DFT results

## D019 Ir3Mo
r²SCAN+rVV10 results
unit-cell volume (8 atoms): 114.1 Å³

## InBPSb in Pmm2
MACE-MPA-0 (machine-learned potential) results
unit-cell volume (4 atoms): 85.32 Å³

## VRu2Ge in Fm-3m, no. 225
HSE06+D3 results
unit-cell volume (16 atoms): 204.8 Å³

## ZrCl3 in Cmcm
r²SCAN+D4 results
unit-cell volume: 395.0 Å³
number of formula units Z: 4
volume per atom: 24.69 Å³

## ordered AlSe0.75S0.25 in P3m1, no. 156
LDA results
unit-cell volume: 187.1 Å³
number of atoms in the cell: 8

## Y24UMo3O48 in R-3
r2SCAN results
unit-cell volume (hexagonal axes, Z = 3): 3105 Å³
volume per atom: 13.62 Å³

## Ta2HfC2 in Immm, no. 71
r2SCAN results
unit-cell volume (10 atoms): 136.8 Å³

## MoNa3F6 in P21/c, no. 14
r²SCAN+U results
unit-cell volume: 262.4 Å³
number of formula units Z: 2